Simulation summary

Task: estimate the HSE06 hybrid DFT result for Fe3RuP4 (C2).
Answer: formation energy 0.1 eV per atom

Q: What does r2SCAN meta-GGA give for rhombohedral Mn3 Os1 Ta2 (R-3m)?
A: The formation energy is -0.2 eV per atom.

Task: estimate the r2SCAN meta-GGA result for tetragonal Bi1 Pd15 Y4 (P4/mmm).
Answer: formation energy -0.8 eV per atom

Q: What does r2SCAN+U give for MnSiO3 (P21/c)?
A: The formation energy is -2.7 eV per atom.
Experiment gives MnSiO3 (rhodonite, P-1) a formation enthalpy of -1320.9 kJ/mol (298.15 K).

Task: estimate the r2SCAN+rVV10 result for monoclinic Ba3 Cu2 Sr1 (C2/m).
Answer: formation energy 0.0 eV per atom

Q: What does MACE-MPA-0 (machine-learned potential) give for orthorhombic Al1 Hf2 Ru4 Ti1 (Pmmm)?
A: The formation energy is -0.8 eV per atom.

Task: estimate the DFT (PBEsol) result for tetragonal Ni1 Si2 Ti1 Y2 (P-4m2).
Answer: formation energy -0.7 eV per atom

Q: What does r2SCAN meta-GGA give for tetragonal Cd1 Mg2 S4 Zn1 (I-42m)?
A: The formation energy is -1.3 eV per atom.

Task: estimate the r2SCAN meta-GGA result for hexagonal C1 La5 Sn3 (P6₃/mcm).
Answer: formation energy -0.8 eV per atom

Task: estimate the r2SCAN meta-GGA result for Ba3MgIn3 (C2/m).
Answer: formation energy -0.5 eV per atom

Task: estimate the r2SCAN meta-GGA result for U3Fe2Ge7 (Cmmm).
Answer: formation energy -0.3 eV per atom

Task: estimate the OFR2 result for tetragonal Al1 Hg2 Li1 Se4 (I-42m) (remark: doubtful: it includes the strain energy of another functional's geometry).
Answer: formation energy -0.7 eV per atom

Task: estimate the MS1 result for triclinic C₁₈H₄F₄N₄O₄ (P-1) (remark: doubtful: it includes the strain energy of another functional's geometry).
Answer: formation energy -0.3 eV per atom

Q: What does r2SCAN meta-GGA give for triclinic Gd1 La5 N6 (P1)?
A: The formation energy is -1.6 eV per atom.

Q: What does r2SCAN meta-GGA give for orthorhombic In1 O6 Rb1 Se2 (Pnma)?
A: The formation energy is -1.4 eV per atom.

Q: What does r2SCAN meta-GGA give for rhombohedral Fe7 In1 S32 Sc15 Sr1 (R3m)?
A: The formation energy is -1.7 eV per atom.

Task: estimate the SCAN result for rhombohedral Br3 K1 Pb1 (R-3c) (remark: doubtful: it includes the strain energy of another functional's geometry).
Answer: formation energy -1.5 eV per atom

Task: estimate the r2SCAN+rVV10 result for triclinic F4 H6 O1 (P-1).
Answer: formation energy -1.5 eV per atom

Task: estimate the DFT-LDA result for tetragonal Au4 In3 La1 (P4/mmm) (remark: doubtful: it includes the strain energy of another functional's geometry).
Answer: formation energy -0.4 eV per atom

Q: What does r2SCAN meta-GGA give for rhombohedral Ga1 Ru4 Sc1 Zr2 (R-3m)?
A: The formation energy is -0.6 eV per atom.

Q: What does r2SCAN meta-GGA give for Sc3Ti6C8 (P-31m)?
A: The formation energy is -0.8 eV per atom.

Task: estimate the r2SCAN meta-GGA result for tetragonal Ge2 Rh2 Tb1 (I4/mmm).
Answer: formation energy -1.0 eV per atom

Q: What does BLYP give for tetragonal F4 Sn1 (I4/mmm)?
A: The formation energy is -2.3 eV per atom.
In the lab, it shows a formation enthalpy of -2.463 eV/atom (298.15 K).

Task: estimate the r2SCAN+D3(BJ) result for MgCdHg2Te4 (P3m1) (remark: doubtful: it includes the strain energy of another functional's geometry).
Answer: formation energy -0.5 eV per atom

Q: What does PET-OMAD-S (machine-learned potential) give for La3Pd4Si4 (Immm)?
A: The formation energy is -1.0 eV per atom.

Task: estimate the r2SCAN meta-GGA result for monoclinic Ca2 Hf1 O6 Sn1 (P2₁/c).
Answer: formation energy -3.1 eV per atom

Task: estimate the r2SCAN meta-GGA result for tetragonal Cr1 F1 Sb2 (I4/mmm).
Answer: formation energy -0.5 eV per atom

Task: estimate the r2SCAN meta-GGA result for BaHfWO6 (Cmmm).
Answer: formation energy -2.9 eV per atom

Task: estimate the r2SCAN+rVV10 result for orthorhombic Au1 Sr1 Te3 Y1 (Pnma).
Answer: formation energy -1.4 eV per atom

Q: What does r2SCAN+rVV10 give for monoclinic Cs1 Mn1 Np1 S3 (P2₁/m)?
A: The formation energy is -1.7 eV per atom.

Q: What does DFT (PBEsol) give for trigonal Pb6 Si1 Sn1 (P3m1)?
A: The formation energy is 0.4 eV per atom.

Task: estimate the r2SCAN+U result for orthorhombic Co1 O4 Rb3 (Imm2).
Answer: formation energy -1.3 eV per atom